Computed values

crystal	method	remark	band offset VBM(semiconductor) − VBM(insulator) [eV]
Si₀.₆B₀.₄O₁.₈/gallium nitride stack	r2SCAN with hybrid band edges	a learned potential made the glass	2.508